Computed values

1. CsCr$_2$OsO$_6$ [P312]: r²SCAN self-consistent anisotropy field in r2SCAN 172.9 T, self-consistent magnetic hardness κ in r2SCAN 20.20, self-consistent bound on the energy product in r2SCAN 9 kJ/m³, magnetisation μ0M in r2SCAN 0.21 T